Simulation summary

## Cr6PdPtN2 (Fm-3m), +2.25% shear strain between [001] and [110]
SevenNet-l3i5 (machine-learned potential) results
lowest zone-center optical phonon frequency (negative if imaginary): -132.1 cm^-1

## ZrAc₂Cs₂Se₆ (#12), Ac-on-Cs antisite
r²SCAN+rVV10 with HSE06 band edges results
remark: further charges may be stable
PL FWHM (300 K, hole capture, initial charge +1): 0.37 eV

## NiTc₆Mo (#187)
PBEsol results
modulus of rigidity: 124 GPa
modulus of elasticity: 328 GPa

## AsO₂ (#7)
r²SCAN+rVV10 results
mean Bader atomic volume of arsenic: 11.9 Å3
mean Bader atomic volume of oxygen: 14.8 Å3